Si in Ia-3 was studied in PET-OMAD-S (machine-learned potential), where its cell volume V equals 287.4 Å³ and its number of atoms in the cell equals 16. α-IO7Sb5 was studied in SCAN, where its cell volume V equals 1023 Å³ and its number of atoms in the cell equals 52. Within revPBE, RuO2 in P42/mnm is found to have a cell volume V of 64.80 Å³ and a number of atoms in the cell of 6. Within PBE+D3(BJ), tetragonal CaCl2H2K2 in P4/mmm is found to have a cell volume V (Z = 1) of 181.2 Å³. Within r²SCAN+rVV10, rhombohedral MgO5SiTe in R-3 is found to have a cell volume V (hexagonal axes) of 1356 Å³ and a number of atoms in the cell of 96. Within PET-OMat-S (machine-learned potential), TaTi4N5 in P-6m2 is found to have a cell volume V of 100.9 Å³ and a number of atoms in the cell of 10. Within r2SCAN meta-GGA, trigonal AgCu2Sb2Sr in P-3m1 is found to have a cell volume V of 132.9 Å³ and a number of atoms in the cell of 6. Within MACE-MPA-0 (machine-learned potential), tetragonal Cl12Cs4LiNaSb2 in I4/mmm is found to have a cell volume V of 1309 Å³ and a number of formula units Z of 2.